Calculated properties

formula	symmetry	case	method	remark	result
tetragonal BaSSe$_{2}$	P$\bar{4}$2$_{1}$m	holes	r²SCAN + spin-orbit coupling	The undoped crystal's own electrons and holes change the coefficient by 10 μV/K or more up to 10¹⁸ per cm³ at 900 K, and the second set's often at heavier doping and lower temperature too. Those values hang on the gap, and on giving electrons and holes the same relaxation time. r2SCAN usually makes a gap too narrow. HSE06 gives these bands a gap of 1.86 eV	maximum power factor per unit relaxation time (PF/τ) at room temperature 21 ×10¹⁰ W/(m K² s); maximum power factor per unit relaxation time (PF/τ) at 600 K 46 ×10¹⁰ W/(m K² s); maximum power factor per unit relaxation time (PF/τ) at 900 K 56 ×10¹⁰ W/(m K² s)
tetragonal Al$_{4}$CoCu$_{3}$	P4/mmm	-	r²SCAN	-	density 5.95 g/cm3; decomposition energy ΔE$_{d}$ (compound minus competing phases) 20 meV per atom; crystal binding energy relative to isolated atoms 4.15 eV/atom; N(E$_{F}$) 0.16 per eV per atom
triclinic La$_{2}$O$_{9}$Ti$_{3}$	P$\bar{1}$	holes	HSE06 + spin-orbit coupling	-	maximum power factor per unit relaxation time (PF/τ) at room temperature 7.9 ×10¹⁰ W/(m K² s); maximum power factor per unit relaxation time (PF/τ) at 600 K 10 ×10¹⁰ W/(m K² s); maximum power factor per unit relaxation time (PF/τ) at 900 K 12 ×10¹⁰ W/(m K² s)
orthorhombic BaCaPb	Pnma	at 600 kelvin	r²SCAN	-	frequency at which the normalised accumulated lattice thermal conductivity for 100 nm crystallites reaches 50% 36 cm-1; frequency at which the normalised accumulated lattice thermal conductivity for 100 nm crystallites reaches 90% 57 cm-1
La2Rh2Zn	P4/mbm	-	r²SCAN	-	V$_{zz}$(La) -11.8 ×10²¹ V/m²; asymmetry parameter η of the La EFG tensor 0.84; magnitude of the La quadrupole coupling constant 58.6 MHz; La NQR frequency ν$_{NQR}$ (highest line) 11.6 MHz; V$_{zz}$(Rh) 9.81 ×10²¹ V/m²; asymmetry parameter η of the Rh EFG tensor 0.22
trigonal AsBBaO$_{5}$	P3$_{1}$21	-	r²SCAN, for one domain at 0 K	-	unsigned longitudinal piezoelectric modulus d in the c direction 0.0 pC/N
orthorhombic B$_{10}$Ca$_{2}$Ni	Pbam	-	r²SCAN	-	magnitude of the Ni quadrupole coupling constant 28.3 MHz; Ni NQR frequency ν$_{NQR}$ (highest line) 14.3 MHz
W4Ge3Si5	Cm	+1.2% biaxial strain in the (010) plane	AM05	-	atomic volume 14.2 Å³/atom